Simulation summary

Within SevenNet-l3i5 (machine-learned potential), Ta3NbC4 in Pmmm is found to have a cell volume (8 atoms) of 90.39 Å³.
Within r²SCAN, pyrochlore Lu2V2O7 in Fd-3m is found to have a volume of the unit cell (Z = 8) of 969.8 Å³ and a volume per atom of 11.02 Å³.